Co1 Mn1 Mo1 Zn1 (F-43m, cubic)
functional: r2SCAN meta-GGA
density of states within about 0.2 eV of the Fermi level: 0.347 states/eV per atom
mean Fermi velocity: 1.963 10⁵ m/s

Pd5 Y3 (Cmcm, orthorhombic), (110)-oriented surface, outermost layer a half layer of Pd, subsurface Y
functional: r2SCAN meta-GGA
surface energy: 1.30 J/m2

Mo3B2(100) (P4/mbm)/Bi2Te2Se(0001) (R-3m)
functional: r2SCAN+rVV10
shortest distance across: 2.35 Å

Cl8 Eu1 Fe2 (P2/c, monoclinic)
functional: r2SCAN+U+rVV10
electron mass within layers: 7.2 m_e
electron density of states mass: 8.6 m_e
effective density of conduction states at 300 K: 6.3e+20 per cm³
distance to the next conduction band of its spin: 0.00 eV
hole density of states mass: 19 m_e
effective density of valence states at 300 K: 2e+21 per cm³

Ca4P2O(101) (I4/mmm)/Te4O9(0001) (R-3)
functional: r2SCAN+rVV10
work of separation: 1.59 J/m²
shortest distance across: 2.16 Å
interface dipole: -1.76 eV

Ba2 Pt3 (P-3m1, trigonal)
functional: DFT (PBEsol)
volume: 33.1 Å³/atom

RbAuUSe3 (Cmcm)
functional: r2SCAN+rVV10
magnetisation: 0.14 T

C8H14N2O9Sr (C2/c, monoclinic)
functional: r2SCAN+rVV10
energy above hull: 127 meV/atom
cohesive energy: 4.73 eV/atom
density: 2.01 g/cm³

Cd1 K2 Pb1 (Cmcm, orthorhombic), conduction electrons
functional: HSE06+SOC
highest power factor over relaxation time (with a coefficient of at least 100 microvolt per K, 300 K): 6.6 ×10¹⁰ W/(m K² s)

β-BaCu2S2
functional: HSE06+SOC
undoped carriers of each sign (900 K): 2.2e+16 per cm³

Mn1 Pt1 Zn2 (I4/mmm, tetragonal)
functional: r2SCAN meta-GGA
field gradient Vzz (Mn): 5.83 ×10²¹ V/m²
field gradient's asymmetry (Mn): 0.06
quadrupole coupling size (Mn): 46.6 MHz
highest NQR line (Mn): 14.0 MHz
field gradient Vzz (Zn): -3.11 ×10²¹ V/m²
field gradient's asymmetry (Zn): 0.18

SrAg6In6 (Immm)
functional: r2SCAN meta-GGA
resistivity times mean free path along worst axis: 19.2 ×10⁻¹⁶ Ω m²

Cu9 Ga2 Ge1 (P4/mmm, tetragonal)
functional: r2SCAN meta-GGA
elastic constant (C11): 190 GPa
elastic constant (C12): 120 GPa
elastic constant (C13): 129 GPa
elastic constant (C33): 183 GPa
elastic constant (C44): 76.2 GPa
elastic constant (C66): 75.7 GPa

Mg5S3Se2 (Cm)
functional: BLYP
formation energy: -1.58 eV/atom

Hf2 Ni2 Sn1 (Cmmm, orthorhombic)
functional: r2SCAN meta-GGA
mean Bader charge (Hf): 1.52 e
mean Bader charge (Ni): -1.16 e
mean Bader charge (Sn): -0.73 e

Eu4 In3 Mg1 (R-3m, rhombohedral), fixed Ca4MgIn3 cell
functional: HSE06 hybrid DFT
density of states within about 0.2 eV of the Fermi level: 0.532 states/eV per atom
spin polarisation near the Fermi level: -6.03 %
largest spin moment on one atom: 6.995 μB